Compound  Space group  System  Functional  Result
Ba2NpS4  Pbam  -  HSE  calculated band-gap energy 2.44 eV
GeSi3  Pm  neutral Si vacancy (site 11 of 12), 32-atom cell  HSE  calculated energy gap between occupied and unoccupied states 0.000 eV
GdTaO4(010) on top of Mg2V2O7(001)  -  -  r²SCAN+rVV10  work per unit area to separate the interface into two free surfaces 1.77 J/m2; shortest film–substrate distance 2.03 Å; dipole potential step across the interface 0.275 eV
C14H8AgN5  C2/c  -  r²SCAN+rVV10  effective mass of electrons 1.90 m_e
TiTa6Ru2  C2/m  -  r²SCAN  Ti 3d orbital occupancy per atom 2.8; centre of gravity of the occupied Ti 3d states with respect to the Fermi energy -1.91 eV; Ta 5d orbital occupancy per atom 4.0; centre of gravity of the occupied Ta 5d states with respect to the Fermi energy -2.23 eV; Ru 4d orbital occupancy per atom 7.3; centre of gravity of the occupied Ru 4d states with respect to the Fermi energy -2.99 eV
SrIn2  P6_3/mmc  holes  HSE06+SOC  thermopower S with 1e+18 carriers/cm³ at 600 K -40 uV/K; thermopower S with 1e+19 carriers/cm³ at 600 K -39 uV/K; thermopower S with 1e+20 carriers/cm³ at 600 K -31 uV/K; thermopower S with 1e+21 carriers/cm³ at 600 K 29 uV/K
La2SbS  P-3m1  -  r²SCAN+rVV10  unscreened Drude plasma energy 2.97 eV; smallest principal value of unscreened ħω_p 1.96 eV; lowest plasmon energy 12.48 eV; solar absorptance αs (opaque) 61 %; luminous transmittance of a 10 nm thick film 49 %; width of the photon-energy range with hyperbolic dispersion 0.00 eV
YPd3Al2  P6_3/mmc  -  r²SCAN  g(EF) 0.37 per eV per atom
Tl2Ge2S5  C2/c  -  r²SCAN+rVV10  electron effective mass in a direction tilted 4 degrees from the a axis 0.77 m_e; electron effective mass along [010] 0.82 m_e; effective electron mass at 4° to the ab-plane normal 5.2 m_e
Co5CuAl4  P4/mmm  at 5 GPa  GGA-PBEsol  atomic volume 10.9 Å3/atom
ordered Hg0.5Cd0.5O  R-3m  -  r²SCAN  closest Hg–O contact distance 1.97 Å; closest Cd–O contact distance 2.31 Å
Rh2MnSi  P4/mmm  -  r²SCAN  principal EFG component Vzz at the Si site 1.39 ×10²¹ V/m²; EFG asymmetry (Si) 0.00